First-principles data

formula & space group & method & result \\
\hline
Au$_4$Ag$_2$Sr & No. 139 & DFT-r2SCAN & per-atom electron population of the occupied Ag(4d) states 9.9; band center ε_4d − E$_F$ of occupied Ag states -4.54 eV; per-atom electron population of the occupied Au(5d) states 9.8; band center ε_5d − E$_F$ of occupied Au states -4.28 eV \\
LiNO3 & R-3c & DFT-r2SCAN & per-atom electron population of the occupied N(2p) states 1.8; N 2p-band center vs. VBM (occupied states) -7.73 eV; per-atom electron population of the occupied O(2p) states 4.5; O 2p-band center vs. VBM (occupied states) -3.15 eV \\
ThZn4Ga3 & P4/mmm & DFT-r2SCAN & per-atom electron population of the occupied Th(6d) states 3.0; band center ε_6d − E$_F$ of occupied Th states -2.80 eV; per-atom electron population of the occupied Th(5f) states 0.5; band center ε_5f − E$_F$ of occupied Th states -1.52 eV; per-atom electron population of the occupied Zn(3d) states 9.9; band center ε_3d − E$_F$ of occupied Zn states -7.77 eV \\
CoCu$_7$SrBa$_7$O$_{24}$ & No. 160 & DFT-r2SCAN & per-atom electron population of the occupied Ba(5p) states 5.9; band center ε_5p − E$_F$ of occupied Ba states -9.61 eV; per-atom electron population of the occupied Cu(3d) states 9.0; band center ε_3d − E$_F$ of occupied Cu states -3.23 eV; per-atom electron population of the occupied Co(3d) states 6.8; band center ε_3d − E$_F$ of occupied Co states -4.40 eV \\
BiTi & No. 194 & DFT-r2SCAN & per-atom electron population of the occupied Ti(3d) states 2.9; band center ε_3d − E$_F$ of occupied Ti states -1.63 eV; per-atom electron population of the occupied Bi(6s) states 1.7; band center ε_6s − E$_F$ of occupied Bi states -11.31 eV; per-atom electron population of the occupied Bi(6p) states 3.8; band center ε_6p − E$_F$ of occupied Bi states -2.93 eV \\
C$_{14}$H$_{10}$N$_2$O$_5$Zn & No. 13 & r2SCAN+rVV10 & per-atom electron population of the occupied N(2p) states 3.1; N 2p-band center vs. VBM (occupied states) -4.07 eV; per-atom electron population of the occupied H(1s) states 0.6; H 1s-band center vs. VBM (occupied states) -6.09 eV; per-atom electron population of the occupied Zn(3d) states 9.9; Zn 3d-band center vs. VBM (occupied states) -4.85 eV \\
Ga$_3$Rh$_2$Ba$_2$ & No. 14 & DFT-r2SCAN & per-atom electron population of the occupied Ga(4p) states 2.3; band center ε_4p − E$_F$ of occupied Ga states -2.18 eV \\
Ga$_4$Ag$_2$Zr$_3$ & No. 12 & DFT-r2SCAN & per-atom electron population of the occupied Ga(4p) states 2.4; band center ε_4p − E$_F$ of occupied Ga states -3.02 eV \\
MoTa$_4$ & No. 139 & DFT-r2SCAN & per-atom electron population of the occupied Ta(5d) states 4.0; band center ε_5d − E$_F$ of occupied Ta states -1.80 eV; per-atom electron population of the occupied Mo(4d) states 5.4; band center ε_4d − E$_F$ of occupied Mo states -1.91 eV \\
C$_3$H$_5$N$_2$NaO$_4$S & No. 14 & r2SCAN+rVV10 & per-atom electron population of the occupied H(1s) states 0.5; H 1s-band center vs. VBM (occupied states) -6.50 eV; per-atom electron population of the occupied S(3p) states 1.5; S 3p-band center vs. VBM (occupied states) -6.60 eV \\
La12Co5Zn & Immm & DFT-r2SCAN & per-atom electron population of the occupied La(5d) states 2.4; band center ε_5d − E$_F$ of occupied La states -1.47 eV; per-atom electron population of the occupied La(4f) states 0.2; band center ε_4f − E$_F$ of occupied La states -1.22 eV; per-atom electron population of the occupied Co(3d) states 7.9; band center ε_3d − E$_F$ of occupied Co states -1.70 eV \\
Ca$_3$P$_2$ (calcium phosphide) & No. 164 & r2SCAN+rVV10 & per-atom electron population of the occupied P(3p) states 5.0; P 3p-band center vs. VBM (occupied states) -1.33 eV \\